First-principles data

Crystal  Space group  System  Method  Result
calcium selenogallate  Fddd  V_Ga, Wyckoff position 32h (0.08, 0.3, 0.25)  HSE06  E(-/2-) - E_VBM 1.67 eV; E_CBM - E(-/2-) 1.37 eV; E(2-/3-) - E_VBM 1.68 eV; E_CBM - E(2-/3-) 1.35 eV
Mo3YBa4O12  Immm  -  r²SCAN+U shifted to the HSE06 gap  refractive index n (λ → ∞) 2.48; electronic contribution to the dielectric constant 6.17; refractive index at 589 nm 2.79; optical anisotropy Δn in the long-wavelength limit 0.132; birefringence (λ = 589 nm) 1.470; E_onset (direct absorption, α = 1/μm) 1.23 eV
RuCo3Ta2  P63/mmc  -  r2SCAN  unscreened plasma frequency 1.78 eV; rms electron group velocity at EF 1.16 ×10⁵ m/s; resistivity–mean free path product (ρλ) 20.4 ×10⁻¹⁶ Ω m²; smallest principal plasma frequency 1.71 eV; ωp,max 1.93 eV; product of resistivity and electron mean free path along the most favourable axis 17.6 ×10⁻¹⁶ Ω m²
In2Ti5N3  R-3m  -  PBEsol+DMFT at 600 K with a fixed double counting  DMFT magnetic-ion character of the band-edge states (lesser of the two edge values, 0 if there is no gap or a broad band defines it) 0.00 %
Ga3O7As  R3m  calculated at 300 K  r2SCAN  phonon thermal conductivity in the a direction inside one 100 nm grain 3.6 W/(m K); grain-interior phonon thermal conductivity parallel to b at 100 nm grain size 3.6 W/(m K); lattice thermal conductivity κL of an individual 100 nm crystallite along the c axis 3.5 W/(m K)
Al3NPAs  Imm2  at 5 GPa  BLYP  average volume per atom 17.5 Å³ per atom
Zn6Co5Mn  Immm  -  r2SCAN  density of states at the Fermi energy 0.41 per eV per atom
zircon terbium vanadate  -  (310) surface plane  r2SCAN  surface energy per unit area 0.82 J m-2